DFT results

Crystal & Symmetry & System & Functional & Remark & Result \\
\hline
orthorhombic beryllium silicon nitride & - & hydrogen interstitial (H_{i}) & r²SCAN & - & interstitial hydrogen binding energy -3.56 eV; lattice volume expansion due to a single hydrogen interstitial 2.5 Å3; change in total magnetic moment of the cell on adding one H atom 1 μB \\
arsenopyrite-type iridium pernitride & - & hydrogen interstitial (H_{i}) & r²SCAN & - & interstitial hydrogen binding energy -1.75 eV; lattice volume expansion due to a single hydrogen interstitial 3.7 Å3; change in total magnetic moment of the cell on adding one H atom 1 μB \\
Sc4HfN5 & Immm & hydrogen interstitial (H_{i}) & GGA-PBEsol & - & interstitial hydrogen binding energy -1.32 eV; lattice volume expansion due to a single hydrogen interstitial 2.6 Å3; change in total magnetic moment of the cell on adding one H atom 0.00 μB \\
Be2GeSiAs4 & P222_1 & hydrogen interstitial (H_{i}) & r2SCAN+rVV10 & sensitive to the k-mesh & interstitial hydrogen binding energy -1.77 eV \\
LiAuIn3Pb & Cmcm & hydrogen interstitial (H_{i}) & r²SCAN & - & interstitial hydrogen binding energy -0.69 eV; lattice volume expansion due to a single hydrogen interstitial 5.3 Å3; change in total magnetic moment of the cell on adding one H atom 0.00 μB \\
Pd14AgSb & P4/mmm & hydrogen interstitial (H_{i}) & r²SCAN & - & interstitial hydrogen binding energy 0.18 eV; lattice volume expansion due to a single hydrogen interstitial 4.0 Å3; change in total magnetic moment of the cell on adding one H atom 0.00 μB \\
Li2SnTe3 & C2/m & hydrogen interstitial (H_{i}) & r2SCAN+rVV10 & - & interstitial hydrogen binding energy -0.28 eV; lattice volume expansion due to a single hydrogen interstitial 1.7 Å3; change in total magnetic moment of the cell on adding one H atom 0.00 μB \\